Computed values

tetragonal Y3TiPt12 (P4/mmm)
functional: r2SCAN meta-GGA
permittivity at 633 nm (ε1): 13
permittivity at 633 nm (ε2): 32

LaMg2GaSn (I4mm)
functional: r2SCAN meta-GGA
permittivity at 633 nm (ε1): -0.08
permittivity at 633 nm (ε2): 19

monoclinic Sr3Ca2Pd2 (C2/m)
functional: r2SCAN meta-GGA
permittivity at 633 nm (ε1): -7.6
permittivity at 633 nm (ε2): 7.2

Pd7Ge2Sb (I4/mmm)
functional: r2SCAN meta-GGA
permittivity at 633 nm (ε1): -2.7
permittivity at 633 nm (ε2): 19

orthorhombic NbInSb (Fddd)
functional: r2SCAN meta-GGA
permittivity at 633 nm (ε1): 14
permittivity at 633 nm (ε2): 26

Ta2RhPd6 (C2/m)
functional: r2SCAN meta-GGA
permittivity at 633 nm (ε1): 2.6
permittivity at 633 nm (ε2): 26

tetragonal Zr2Zn (I4/mcm)
functional: r2SCAN meta-GGA
permittivity at 633 nm (ε1): -7.5
permittivity at 633 nm (ε2): 23

monoclinic La3Pd2Al4 (C2/m)
functional: r2SCAN meta-GGA
permittivity at 633 nm (ε1): -2.7
permittivity at 633 nm (ε2): 21

tetragonal HfCrAl5 (P4/mmm)
functional: r2SCAN meta-GGA
permittivity at 633 nm (ε1): 3.2
permittivity at 633 nm (ε2): 18

orthorhombic Nb12RuAu3 (Pmmm)
functional: r2SCAN meta-GGA
permittivity at 633 nm (ε1): -8.4
permittivity at 633 nm (ε2): 35

orthorhombic Y2AuSe (Cmcm)
functional: r2SCAN meta-GGA
permittivity at 633 nm (ε1): -3.4
permittivity at 633 nm (ε2): 9.1

CsCl-type PuRu (Pm-3m)
functional: r2SCAN meta-GGA
permittivity at 633 nm (ε1): -2.2
permittivity at 633 nm (ε2): 20

hexagonal Mg5AgAu3 (P6_3/mcm)
functional: r2SCAN meta-GGA
permittivity at 633 nm (ε1): -24
permittivity at 633 nm (ε2): 10

tetragonal BaIr2In2 (I4/mmm)
functional: r2SCAN meta-GGA
permittivity at 633 nm (ε1): 1.9
permittivity at 633 nm (ε2): 21

hexagonal La2IrPdP2 (P-6m2)
functional: r2SCAN meta-GGA
permittivity at 633 nm (ε1): 2.0
permittivity at 633 nm (ε2): 10

tetragonal BaSr2Pt2 (P4/mbm)
functional: r2SCAN meta-GGA
permittivity at 633 nm (ε1): 1.5
permittivity at 633 nm (ε2): 13